DFT results

1. triclinic Sr3Ge2B6O16 [P-1], N atom occupying an O lattice site (N_O), 2i position, fractional coordinates 0.29, 0.96, 0.69: r2SCAN with HSE06 band edges ZPL energy for electron capture by the 0 charge state 4.14 eV, E_rel (e⁻ capture at q = 0) 1.25 eV, mean phonon energy ħω for electron capture at q = 0 87 meV, classical CC-diagram barrier to nonradiative electron trapping by a defect of charge 0 1.66 eV, free-to-bound emission peak (radiative electron capture, initial q = 0) 2.89 eV, emission bandwidth at 300 K for electron capture by a center of charge 0 0.80 eV
2. Ruddlesden–Popper Sr3Ti2O7 [I4/mmm], Ti on the Sr site (Ti_Sr), 4e Wyckoff site, (x, y, z) = (0, 0, 0.18): r2SCAN with HSE06 band edges (remark: further charges may be stable) no-phonon line energy for hole trapping by the defect in charge state +1 3.13 eV, Franck–Condon shift for hole capture at charge +1 1.15 eV, average phonon energy ⟨ħω⟩ for hole trapping at a defect of charge +1 55 meV, lower-bound Huang-Rhys factor for capture of a hole by the defect with charge +1 20.8, classical activation energy for non-radiative capture of a hole by the defect with charge +1 0.85 eV, emission peak energy for radiative hole capture in charge state +1 1.98 eV
3. La3Au3Bi4 [I-43d], interstitial Bi: r2SCAN+rVV10 with HSE06 band edges no-phonon line energy for hole trapping by the defect in charge state +1 0.42 eV, Franck–Condon shift for hole capture at charge +1 0.11 eV, emission peak energy for radiative hole capture in charge state +1 0.31 eV, FWHM at 300 K of the luminescence from hole capture by a centre of charge +1 0.18 eV
4. CaAl2SiO6 [Cc], N on O's site, site 4a at 0.4 0.09 0.63: r2SCAN with HSE06 band edges (remark: further charges may be stable) ZPL energy for electron capture by the 0 charge state 4.44 eV, E_rel (e⁻ capture at q = 0) 1.41 eV, mean phonon energy ħω for electron capture at q = 0 82 meV, Huang–Rhys factor (lower bound) for electron capture in the 0 charge state 17.1, free-to-bound emission peak (radiative electron capture, initial q = 0) 3.03 eV
5. calcium ferrite-type SrIn2O4, N atom occupying an O lattice site (N_O), Wyckoff 4c, x = 0.29, y = 0.25, z = 0.83: r2SCAN with HSE06 band edges no-phonon line energy for hole trapping by the defect in charge state -1 1.93 eV, Franck–Condon shift for hole capture at charge -1 0.70 eV, average phonon energy ⟨ħω⟩ for hole trapping at a defect of charge -1 42 meV, emission peak energy for radiative hole capture in charge state -1 1.23 eV
6. perovskite YGaO3, Mg atom occupying a Ga lattice site (Mg_Ga): r2SCAN with HSE06 band edges ZPL energy for electron capture by the 0 charge state 4.95 eV, E_rel (e⁻ capture at q = 0) 1.10 eV, mean phonon energy ħω for electron capture at q = 0 55 meV, Huang–Rhys factor (lower bound) for electron capture in the 0 charge state 19.8, classical CC-diagram barrier to nonradiative electron trapping by a defect of charge 0 3.38 eV, free-to-bound emission peak (radiative electron capture, initial q = 0) 3.85 eV
7. rocksaline MgMoN2, Mo on the N site (Mo_N): r2SCAN with HSE06 band edges ZPL energy for electron capture by the 0 charge state 0.63 eV, E_rel (e⁻ capture at q = 0) 0.14 eV, mean phonon energy ħω for electron capture at q = 0 63 meV, Huang–Rhys factor (lower bound) for electron capture in the 0 charge state 2.2, classical CC-diagram barrier to nonradiative electron trapping by a defect of charge 0 0.45 eV, free-to-bound emission peak (radiative electron capture, initial q = 0) 0.50 eV
8. KGeH3 [P21/m], Ga on Ge's site: r2SCAN with HSE06 band edges (remark: further charges may be stable) no-phonon line energy for hole trapping by the defect in charge state -1 1.85 eV, Franck–Condon shift for hole capture at charge -1 0.88 eV, average phonon energy ⟨ħω⟩ for hole trapping at a defect of charge -1 97 meV, classical activation energy for non-radiative capture of a hole by the defect with charge -1 0.27 eV, emission peak energy for radiative hole capture in charge state -1 0.97 eV, FWHM at 300 K of the luminescence from hole capture by a centre of charge -1 0.71 eV
9. monoclinic Li2In2SiSe6 [Cc], Cr atom occupying a Li lattice site (Cr_Li), Wyckoff position 4a (0, 0.1, 0): r2SCAN+rVV10 with HSE06 band edges no-phonon line energy for hole trapping by the defect in charge state 0 1.71 eV, Franck–Condon shift for hole capture at charge 0 0.26 eV, average phonon energy ⟨ħω⟩ for hole trapping at a defect of charge 0 24 meV, lower-bound Huang-Rhys factor for capture of a hole by the defect with charge 0 10.8, classical activation energy for non-radiative capture of a hole by the defect with charge 0 2.00 eV, emission peak energy for radiative hole capture in charge state 0 1.45 eV
10. trigonal LiNbO3, Ga atom occupying a Li lattice site (Ga_Li): DD-RSH-CAM (remark: further charges may be stable) no-phonon line energy for hole trapping by the defect in charge state +1 4.84 eV, Franck–Condon shift for hole capture at charge +1 0.85 eV, average phonon energy ⟨ħω⟩ for hole trapping at a defect of charge +1 95 meV, lower-bound Huang-Rhys factor for capture of a hole by the defect with charge +1 8.9, classical activation energy for non-radiative capture of a hole by the defect with charge +1 4.71 eV, emission peak energy for radiative hole capture in charge state +1 4.00 eV
11. tetragonal YZnAsO [P4/nmm], Zr atom occupying an Y lattice site (Zr_Y): r2SCAN with HSE06 band edges (remark: further charges may be stable) no-phonon line energy for hole trapping by the defect in charge state 0 1.14 eV, Franck–Condon shift for hole capture at charge 0 0.30 eV, average phonon energy ⟨ħω⟩ for hole trapping at a defect of charge 0 59 meV, lower-bound Huang-Rhys factor for capture of a hole by the defect with charge 0 5.0, classical activation energy for non-radiative capture of a hole by the defect with charge 0 0.59 eV, emission peak energy for radiative hole capture in charge state 0 0.84 eV
12. rhombohedral ordered Cd0.2Zn0.8Se [R3m], Cr atom occupying a Zn lattice site (Cr_Zn), Wyckoff position 3a (0, 0, 0.8): r2SCAN with HSE06 band edges (remark: further charges may be stable) ZPL energy for electron capture by the +1 charge state 1.37 eV, E_rel (e⁻ capture at q = +1) 0.29 eV, mean phonon energy ħω for electron capture at q = +1 23 meV, Huang–Rhys factor (lower bound) for electron capture in the +1 charge state 12.5, classical CC-diagram barrier to nonradiative electron trapping by a defect of charge +1 1.02 eV, free-to-bound emission peak (radiative electron capture, initial q = +1) 1.08 eV
13. monoclinic ordered CaSe0.2S0.8 [C2/m], missing S atom (V_S), 4i position, fractional coordinates 0.4, 0, 0.1: r2SCAN with HSE06 band edges (remark: further charges may be stable) ZPL energy for electron capture by the +2 charge state 1.68 eV, E_rel (e⁻ capture at q = +2) 0.54 eV, mean phonon energy ħω for electron capture at q = +2 28 meV, Huang–Rhys factor (lower bound) for electron capture in the +2 charge state 19.5, classical CC-diagram barrier to nonradiative electron trapping by a defect of charge +2 0.60 eV, free-to-bound emission peak (radiative electron capture, initial q = +2) 1.14 eV
14. monoclinic Ag2Ti4O9 [C2/m], missing Ti atom (V_Ti), 4i position, fractional coordinates 0.3, 0, 0.61: r2SCAN with HSE06 band edges ZPL energy for electron capture by the -3 charge state 1.75 eV, E_rel (e⁻ capture at q = -3) 0.64 eV, mean phonon energy ħω for electron capture at q = -3 67 meV, Huang–Rhys factor (lower bound) for electron capture in the -3 charge state 9.5, classical CC-diagram barrier to nonradiative electron trapping by a defect of charge -3 0.49 eV, free-to-bound emission peak (radiative electron capture, initial q = -3) 1.11 eV
15. MgAs2 [I4122], Si on As's site: r2SCAN with HSE06 band edges ZPL energy for electron capture by the 0 charge state 0.84 eV, E_rel (e⁻ capture at q = 0) 0.29 eV, mean phonon energy ħω for electron capture at q = 0 28 meV, Huang–Rhys factor (lower bound) for electron capture in the 0 charge state 10.5, classical CC-diagram barrier to nonradiative electron trapping by a defect of charge 0 0.26 eV, free-to-bound emission peak (radiative electron capture, initial q = 0) 0.55 eV
16. orthorhombic V2O5 [Pnma], Mo atom occupying a vanadium lattice site (Mo_V), Wyckoff 4c, x = 0.37, y = 0.25, z = 0.02: r2SCAN+rVV10 with HSE06 band edges no-phonon line energy for hole trapping by the defect in charge state 0 2.65 eV, Franck–Condon shift for hole capture at charge 0 0.31 eV, average phonon energy ⟨ħω⟩ for hole trapping at a defect of charge 0 83 meV, emission peak energy for radiative hole capture in charge state 0 2.35 eV
17. orthorhombic NaBaP3O9 [P212121], N atom occupying an O lattice site (N_O), Wyckoff position 4a (0.08, 0.4, 0.78): r2SCAN with HSE06 band edges ZPL energy for electron capture by the 0 charge state 4.95 eV, E_rel (e⁻ capture at q = 0) 1.55 eV, mean phonon energy ħω for electron capture at q = 0 86 meV, free-to-bound emission peak (radiative electron capture, initial q = 0) 3.40 eV, emission bandwidth at 300 K for electron capture by a center of charge 0 0.89 eV
18. monoclinic Cs3Tb2DyS6 [C2/m], Zr atom occupying a Dy lattice site (Zr_Dy): r2SCAN+rVV10 with HSE06 band edges (remark: further charges may be stable) no-phonon line energy for hole trapping by the defect in charge state 0 2.50 eV, Franck–Condon shift for hole capture at charge 0 0.37 eV, average phonon energy ⟨ħω⟩ for hole trapping at a defect of charge 0 33 meV, lower-bound Huang-Rhys factor for capture of a hole by the defect with charge 0 11.1, classical activation energy for non-radiative capture of a hole by the defect with charge 0 3.11 eV, emission peak energy for radiative hole capture in charge state 0 2.14 eV
19. hexagonal CdS, Co atom occupying a Cd lattice site (Co_Cd): r2SCAN+rVV10 with HSE06 band edges ZPL energy for electron capture by the +1 charge state 2.01 eV, E_rel (e⁻ capture at q = +1) 0.26 eV, mean phonon energy ħω for electron capture at q = +1 36 meV, Huang–Rhys factor (lower bound) for electron capture in the +1 charge state 7.2, classical CC-diagram barrier to nonradiative electron trapping by a defect of charge +1 2.93 eV, free-to-bound emission peak (radiative electron capture, initial q = +1) 1.75 eV
20. langasite-type La3Ga5SnO14, N atom occupying an O lattice site (N_O), at (x, y, z) = (0.08, 0.23, 0.76), Wyckoff 6g: r2SCAN with HSE06 band edges (remark: By its imaginary polar vibration the perfect crystal would distort at 0 K, and these numbers are for the undistorted form) ZPL energy for electron capture by the 0 charge state 2.86 eV, E_rel (e⁻ capture at q = 0) 1.60 eV, mean phonon energy ħω for electron capture at q = 0 42 meV, classical CC-diagram barrier to nonradiative electron trapping by a defect of charge 0 0.25 eV, free-to-bound emission peak (radiative electron capture, initial q = 0) 1.26 eV, emission bandwidth at 300 K for electron capture by a center of charge 0 0.74 eV
21. orthorhombic AlTaO4 [Pbcn], Al on the Ta site (Al_Ta): r2SCAN with HSE06 band edges (remark: further charges may be stable) ZPL energy for electron capture by the -1 charge state 3.19 eV, E_rel (e⁻ capture at q = -1) 1.25 eV, mean phonon energy ħω for electron capture at q = -1 68 meV, Huang–Rhys factor (lower bound) for electron capture in the -1 charge state 18.2, classical CC-diagram barrier to nonradiative electron trapping by a defect of charge -1 0.76 eV, free-to-bound emission peak (radiative electron capture, initial q = -1) 1.95 eV
22. hexagonal AgCuAl2O4 [P-6m2], missing O atom (V_O), at (x, y, z) = (0, 0, 0.18), Wyckoff 2g: r2SCAN with HSE06 band edges (remark: further charges may be stable) ZPL energy for electron capture by the +1 charge state 1.60 eV, E_rel (e⁻ capture at q = +1) 0.50 eV, mean phonon energy ħω for electron capture at q = +1 54 meV, classical CC-diagram barrier to nonradiative electron trapping by a defect of charge +1 0.61 eV, free-to-bound emission peak (radiative electron capture, initial q = +1) 1.10 eV, emission bandwidth at 300 K for electron capture by a center of charge +1 0.44 eV
23. BiZn2VO6 [P-1], Al on Zn's site, site 2i at 0.28 0.91 0.59: r2SCAN with HSE06 band edges (remark: further charges may be stable) no-phonon line energy for hole trapping by the defect in charge state 0 3.14 eV, Franck–Condon shift for hole capture at charge 0 0.80 eV, average phonon energy ⟨ħω⟩ for hole trapping at a defect of charge 0 76 meV, lower-bound Huang-Rhys factor for capture of a hole by the defect with charge 0 10.6, classical activation energy for non-radiative capture of a hole by the defect with charge 0 1.70 eV, emission peak energy for radiative hole capture in charge state 0 2.33 eV
24. SbOF3 [P-1], F on O's site, site 2i at 0.03 0.77 0.68: r2SCAN+rVV10 with HSE06 band edges no-phonon line energy for hole trapping by the defect in charge state -1 3.27 eV, Franck–Condon shift for hole capture at charge -1 1.37 eV, average phonon energy ⟨ħω⟩ for hole trapping at a defect of charge -1 42 meV, classical activation energy for non-radiative capture of a hole by the defect with charge -1 0.66 eV, emission peak energy for radiative hole capture in charge state -1 1.90 eV, FWHM at 300 K of the luminescence from hole capture by a centre of charge -1 0.69 eV
25. orthorhombic BaLaAgSe2S [Cmcm], Zr atom occupying a La lattice site (Zr_La): r2SCAN+rVV10 with HSE06 band edges (remark: further charges may be stable) no-phonon line energy for hole trapping by the defect in charge state 0 1.80 eV, Franck–Condon shift for hole capture at charge 0 0.36 eV, average phonon energy ⟨ħω⟩ for hole trapping at a defect of charge 0 20 meV, lower-bound Huang-Rhys factor for capture of a hole by the defect with charge 0 17.9, classical activation energy for non-radiative capture of a hole by the defect with charge 0 1.44 eV, emission peak energy for radiative hole capture in charge state 0 1.44 eV
26. hexagonal SrBe3O4 [P-62c], Li atom occupying a Be lattice site (Li_Be), Wyckoff position 4f (1/3, 2/3, 0.57): r2SCAN with HSE06 band edges (remark: further charges may be stable) ZPL energy for electron capture by the 0 charge state 4.18 eV, E_rel (e⁻ capture at q = 0) 1.45 eV, mean phonon energy ħω for electron capture at q = 0 72 meV, Huang–Rhys factor (lower bound) for electron capture in the 0 charge state 20.2, classical CC-diagram barrier to nonradiative electron trapping by a defect of charge 0 1.29 eV, free-to-bound emission peak (radiative electron capture, initial q = 0) 2.74 eV
27. tetragonal VO(PO4) [P4/n], F atom occupying an O lattice site (F_O), at (x, y, z) = (0.05, 0.73, 0.78), Wyckoff 8g: r2SCAN+rVV10 with HSE06 band edges (remark: further charges may be stable) no-phonon line energy for hole trapping by the defect in charge state 0 2.11 eV, Franck–Condon shift for hole capture at charge 0 0.83 eV, average phonon energy ⟨ħω⟩ for hole trapping at a defect of charge 0 100 meV, lower-bound Huang-Rhys factor for capture of a hole by the defect with charge 0 8.3, classical activation energy for non-radiative capture of a hole by the defect with charge 0 0.50 eV, emission peak energy for radiative hole capture in charge state 0 1.28 eV
28. hexagonal AgCoO2 [P63/mmc], Co self-interstitial (Co_i): r2SCAN with HSE06 band edges ZPL energy for electron capture by the +1 charge state 1.46 eV, E_rel (e⁻ capture at q = +1) 0.05 eV, free-to-bound emission peak (radiative electron capture, initial q = +1) 1.41 eV, emission bandwidth at 300 K for electron capture by a center of charge +1 0.11 eV
29. monoclinic ZnSiAsP [Cc], Nb atom occupying a Si lattice site (Nb_Si): r2SCAN with HSE06 band edges ZPL energy for electron capture by the +1 charge state 1.24 eV, E_rel (e⁻ capture at q = +1) 0.08 eV, free-to-bound emission peak (radiative electron capture, initial q = +1) 1.15 eV, emission bandwidth at 300 K for electron capture by a center of charge +1 0.15 eV
30. monoclinic Ba2MgSi2O7, missing Ba atom (V_Ba): r2SCAN with HSE06 band edges (remark: further charges may be stable) ZPL energy for electron capture by the -1 charge state 4.03 eV, E_rel (e⁻ capture at q = -1) 1.33 eV, mean phonon energy ħω for electron capture at q = -1 69 meV, Huang–Rhys factor (lower bound) for electron capture in the -1 charge state 19.3, classical CC-diagram barrier to nonradiative electron trapping by a defect of charge -1 1.38 eV, free-to-bound emission peak (radiative electron capture, initial q = -1) 2.71 eV
31. chalcopyrite-type ZnSnP2, H interstitial defect (H_i): r2SCAN with HSE06 band edges ZPL energy for electron capture by the 0 charge state 0.92 eV, E_rel (e⁻ capture at q = 0) 0.40 eV, mean phonon energy ħω for electron capture at q = 0 83 meV, classical CC-diagram barrier to nonradiative electron trapping by a defect of charge 0 0.17 eV, free-to-bound emission peak (radiative electron capture, initial q = 0) 0.52 eV, emission bandwidth at 300 K for electron capture by a center of charge 0 0.44 eV
32. sinoite (Si2ON2), Al atom occupying a Si lattice site (Al_Si): r2SCAN with HSE06 band edges (remark: further charges may be stable) ZPL energy for electron capture by the 0 charge state 5.18 eV, E_rel (e⁻ capture at q = 0) 0.99 eV, mean phonon energy ħω for electron capture at q = 0 95 meV, Huang–Rhys factor (lower bound) for electron capture in the 0 charge state 10.4, classical CC-diagram barrier to nonradiative electron trapping by a defect of charge 0 4.41 eV, free-to-bound emission peak (radiative electron capture, initial q = 0) 4.19 eV